Compound  Symmetry  System  Theory  Remark  Result
VNO  I4_1md, No. 109  -  rev-vdW-DF2  -  harmonic average of the effective mass of holes over crystal directions 0.358 m_e
Ca2CuAg  P2_1/m, No. 11  -  DFT (r2SCAN)  -  K0 39 GPa
NbWIr6  P-6m2, No. 187  1 + 1 superlattice  rSCAN  doubtful: it includes the strain energy of another functional's geometry  enthalpy of formation -0.51 eV/atom
Al2CrS4  Imma, No. 74  -  DFT (r2SCAN)  -  magnetic moment 0.00 μB per atom